Calculated properties

Calculations on free carriers (electrons) in As2 Ni1 Tm2 in P6$_3$/mmc, no. 194 with HSE06 yield a Seebeck coefficient at 600 K (doping 1e+18 per cm³) of -22 μV/K, a Seebeck coefficient at 600 K (doping 1e+19 per cm³) of -22 μV/K, a Seebeck coefficient at 600 K (doping 1e+20 per cm³) of -24 μV/K and a Seebeck coefficient at 600 K (doping 1e+21 per cm³) of -33 μV/K. With HSE06 + spin-orbit coupling, we obtain for free carriers (electrons) in Ruddlesden–Popper Ba$_3$Sn$_2$O$_7$ a Seebeck coefficient at 600 K (doping 1e+18 per cm³) of -462 μV/K, a Seebeck coefficient at 600 K (doping 1e+19 per cm³) of -268 μV/K and a Seebeck coefficient at 600 K (doping 1e+20 per cm³) of -106 μV/K. Calculations on free carriers (electrons) in Ag1 F5 Zn2 in Cmcm, no. 63 with HSE06 + spin-orbit coupling yield a Seebeck coefficient at 600 K (doping 1e+18 per cm³) of -488 μV/K, a Seebeck coefficient at 600 K (doping 1e+19 per cm³) of -292 μV/K and a Seebeck coefficient at 600 K (doping 1e+20 per cm³) of -119 μV/K. With r²SCAN + spin-orbit coupling, we obtain for holes in BaAl2Si3O4N4 in Cmc21 a Seebeck coefficient at 600 K (doping 1e+18 per cm³) of 747 μV/K, a Seebeck coefficient at 600 K (doping 1e+19 per cm³) of 549 μV/K, a Seebeck coefficient at 600 K (doping 1e+20 per cm³) of 351 μV/K and a Seebeck coefficient at 600 K (doping 1e+21 per cm³) of 158 μV/K. With r²SCAN + spin-orbit coupling, we obtain for electrons in Na5ReO6 in C2/m a Seebeck coefficient at 600 K (doping 1e+18 per cm³) of -758 μV/K, a Seebeck coefficient at 600 K (doping 1e+19 per cm³) of -560 μV/K, a Seebeck coefficient at 600 K (doping 1e+20 per cm³) of -362 μV/K and a Seebeck coefficient at 600 K (doping 1e+21 per cm³) of -170 μV/K. Calculations on free carriers (electrons) in lithium triniobate in P2$_1$/c, no. 14 with HSE06 + spin-orbit coupling yield a Seebeck coefficient at 600 K (doping 1e+18 per cm³) of -762 μV/K, a Seebeck coefficient at 600 K (doping 1e+19 per cm³) of -564 μV/K, a Seebeck coefficient at 600 K (doping 1e+20 per cm³) of -366 μV/K and a Seebeck coefficient at 600 K (doping 1e+21 per cm³) of -174 μV/K. Calculations on free carriers (electrons) in Ca1 Ga1 Ge1 N1 Sr1 in P2$_1$/m, no. 11 with HSE06 + spin-orbit coupling yield a Seebeck coefficient at 600 K (doping 1e+18 per cm³) of -154 μV/K, a Seebeck coefficient at 600 K (doping 1e+19 per cm³) of -428 μV/K, a Seebeck coefficient at 600 K (doping 1e+20 per cm³) of -244 μV/K and a Seebeck coefficient at 600 K (doping 1e+21 per cm³) of -80 μV/K. Calculations on hole transport in half-Heusler ErAuSn with r²SCAN + spin-orbit coupling (remark: The undoped crystal's own electrons and holes change the coefficient by 10 μV/K or more up to 10²⁰ per cm³ at 300 K, up to 10²⁰ at 600 K and up to 10²⁰ at 900 K, and the second set's often at heavier doping and lower temperature too. Those values, of which some even have their sign reversed, hang on the overlap, and on giving electrons and holes the same relaxation time. r2SCAN can close a real gap. In the DFT code and without spin-orbit coupling, HSE06 gives these bands a gap of 0.20 eV) yield a Seebeck coefficient at 600 K (doping 1e+18 per cm³) of -39 μV/K, a Seebeck coefficient at 600 K (doping 1e+19 per cm³) of -31 μV/K, a Seebeck coefficient at 600 K (doping 1e+20 per cm³) of 40 μV/K and a Seebeck coefficient at 600 K (doping 1e+21 per cm³) of 47 μV/K. Calculations on free carriers (electrons) in sodium trichloromercurate in Pnma, no. 62 with HSE06 + spin-orbit coupling yield a Seebeck coefficient at 600 K (doping 1e+18 per cm³) of -506 μV/K, a Seebeck coefficient at 600 K (doping 1e+19 per cm³) of -310 μV/K and a Seebeck coefficient at 600 K (doping 1e+20 per cm³) of -132 μV/K. With HSE06 + spin-orbit coupling, we obtain for free carriers (electrons) in As3 O9 Y1 in Cc, no. 9 a Seebeck coefficient at 600 K (doping 1e+18 per cm³) of -520 μV/K, a Seebeck coefficient at 600 K (doping 1e+19 per cm³) of -323 μV/K and a Seebeck coefficient at 600 K (doping 1e+20 per cm³) of -144 μV/K. Calculations on free carriers (electrons) in Ca$_4$Mg[B$_4$O$_6$(OH)$_6$](CO$_3$)$_2$ in C2/m, no. 12 with HSE06 + spin-orbit coupling yield a Seebeck coefficient at 600 K (doping 1e+18 per cm³) of -639 μV/K, a Seebeck coefficient at 600 K (doping 1e+19 per cm³) of -441 μV/K, a Seebeck coefficient at 600 K (doping 1e+20 per cm³) of -245 μV/K and a Seebeck coefficient at 600 K (doping 1e+21 per cm³) of -61 μV/K. Calculations on hole transport in Cd2 Sb2 Sr1 in P$\bar{3}$m1, no. 164 with r²SCAN + spin-orbit coupling (remark: The undoped crystal's own electrons and holes change the coefficient by 10 μV/K or more up to 10¹⁸ per cm³ at 300 K, up to 10¹⁹ at 600 K and up to 10¹⁹ at 900 K, and the second set's often at heavier doping and lower temperature too. Those values, of which some even have their sign reversed, hang on the gap, and on giving electrons and holes the same relaxation time. r2SCAN usually makes a gap too narrow. HSE06 gives these bands a gap of 0.40 eV) yield a Seebeck coefficient at 600 K (doping 1e+18 per cm³) of -70 μV/K, a Seebeck coefficient at 600 K (doping 1e+19 per cm³) of 202 μV/K and a Seebeck coefficient at 600 K (doping 1e+20 per cm³) of 135 μV/K. Calculations on hole transport in N3 V1 Zn2 in Cmc2$_1$, no. 36 with HSE06 + spin-orbit coupling yield a Seebeck coefficient at 600 K (doping 1e+18 per cm³) of 678 μV/K, a Seebeck coefficient at 600 K (doping 1e+19 per cm³) of 480 μV/K, a Seebeck coefficient at 600 K (doping 1e+20 per cm³) of 286 μV/K and a Seebeck coefficient at 600 K (doping 1e+21 per cm³) of 122 μV/K. Calculations on hole transport in Cu1 Ga1 S1 Se1 in I2$_1$2$_1$2$_1$, no. 24 with r²SCAN + spin-orbit coupling (remark: The undoped crystal's own electrons and holes change the coefficient by 10 μV/K or more up to 10¹⁸ per cm³ at 900 K, and the second set's often at heavier doping and lower temperature too. Those values hang on the gap, and on giving electrons and holes the same relaxation time. r2SCAN usually makes a gap too narrow. HSE06 gives these bands a gap of 1.72 eV) yield a Seebeck coefficient at 600 K (doping 1e+18 per cm³) of 666 μV/K, a Seebeck coefficient at 600 K (doping 1e+19 per cm³) of 469 μV/K, a Seebeck coefficient at 600 K (doping 1e+20 per cm³) of 283 μV/K and a Seebeck coefficient at 600 K (doping 1e+21 per cm³) of 134 μV/K. Calculations on hole transport in Al1 Cu4 In3 Se8 in P1, no. 1 with r²SCAN + spin-orbit coupling (remark: The undoped crystal's own electrons and holes change the coefficient by 10 μV/K or more up to 10¹⁹ per cm³ at 600 K and up to 10²⁰ at 900 K, and the second set's often at heavier doping and lower temperature too. Those values, of which some even have their sign reversed, hang on the gap, and on giving electrons and holes the same relaxation time. r2SCAN usually makes a gap too narrow. HSE06 gives these bands a gap of 1.01 eV) yield a Seebeck coefficient at 600 K (doping 1e+18 per cm³) of -113 μV/K, a Seebeck coefficient at 600 K (doping 1e+19 per cm³) of 405 μV/K, a Seebeck coefficient at 600 K (doping 1e+20 per cm³) of 282 μV/K and a Seebeck coefficient at 600 K (doping 1e+21 per cm³) of 119 μV/K. With HSE06 + spin-orbit coupling, we obtain for hole transport in Cd4 S2 Se1 Te1 in I$\bar{4}$2m, no. 121 a Seebeck coefficient at 600 K (doping 1e+18 per cm³) of 594 μV/K, a Seebeck coefficient at 600 K (doping 1e+19 per cm³) of 399 μV/K, a Seebeck coefficient at 600 K (doping 1e+20 per cm³) of 225 μV/K and a Seebeck coefficient at 600 K (doping 1e+21 per cm³) of 99 μV/K.